First-principles data

We ran r2SCAN meta-GGA on CsNbO3 (P21/c) and found that its hole eff. mass (6° from a) is 2.8 m_0 and its hole effective mass at 6° from the normal to the ab plane is 14 m_0.
When triclinic C<sub>5</sub>H<sub>9</sub>N<sub>3</sub>S (P-1) is calculated with r2SCAN+rVV10, the hole effective mass at 7° from the b axis is 2.6 m_0, the hole mass along an axis tilted 4° from [10−1] is 25 m_0 and the hole effective mass at 26° from the a* axis is 33 m_0.
When tetragonal NaLiGa<sub>2</sub>Cl<sub>8</sub> (I-4m2) is calculated with r2SCAN+rVV10, the valence-band hole effective mass within the ab plane is 4.8 m_0 and the hole eff. mass (c direction) is 3.8 m_0.
We ran r2SCAN+rVV10 on monoclinic OsO<sub>2</sub>F<sub>3</sub> (Pc) and found that its hole mass along an axis tilted 6° from [101] is 38 m_0 and its b-axis hole mass m<sub>h</sub>,b is 44 m_0.
We ran r2SCAN meta-GGA on monoclinic CuZn<sub>2</sub>AsO<sub>6</sub> (C2/c) and found that its hole mass along an axis tilted 7° from [101] is 6.3 m_0, its b-axis hole mass m<sub>h</sub>,b is 14 m_0 and its hole band mass in a direction inclined at 20° to [001] is 18 m_0.
We ran r2SCAN meta-GGA on hexagonal YF<sub>3</sub> (P6<sub>3</sub>/mmc) and found that its valence-band hole effective mass within the ab plane is 2.5 m_0 and its hole eff. mass (c direction) is 3.3 m_0.
We ran r2SCAN meta-GGA on triclinic Li<sub>2</sub>CuP<sub>4</sub>O<sub>12</sub> (P-1) and found that its hole mass along an axis tilted 10° from [1−10] is 1.6 m_0, its hole effective mass at 22° from the a* axis is 16 m_0 and its hole effective mass at 4° from the normal to the ab plane is 37 m_0.
We ran r2SCAN+U on CoRh2GeO6 (R3) and found that its valence-band hole effective mass within the ab plane is 7.0 m_0 and its hole eff. mass (c direction) is 4.0 m_0.